Task: estimate the HSE06 hybrid DFT result for Br2 Ca1 Cl4 Gd2 K1 O5 Y3 (Cm, no. 8).
Answer: cell volume per atom 24 Å³/atom

Task: estimate the DFT (PBEsol) result for intermetallic AgY₂ (P4/mmm, no. 123).
Answer: cell volume per atom 26 Å³/atom

Task: estimate the r2SCAN meta-GGA result for Ca3PtSn3Ge2 (P-62m).
Answer: cell volume per atom 24 Å³/atom

Q: What does r2SCAN+rVV10 give for Na₂NbBr₆ (sodium niobium bromide) (R3̄, no. 148)?
A: The cell volume per atom is 29 Å³/atom.

Q: What does r2SCAN meta-GGA give for PrMoN3 (I41)?
A: The cell volume per atom is 15 Å³/atom.

Q: What does DFT (PBEsol) give for Al4 As3 Ga1 N1 P1 (Cm, no. 8)?
A: The cell volume per atom is 19 Å³/atom.

Task: estimate the r2SCAN+U result for Sr₂FePdO₆ (strontium iron palladium oxide) (R3̄, no. 148).
Answer: cell volume per atom 12 Å³/atom

Task: estimate the r2SCAN+rVV10+SOC result for GeAs2Te4 (R-3m) (-1.2% biaxial strain in the (0001) plane).
Answer: cell volume per atom 27 Å³/atom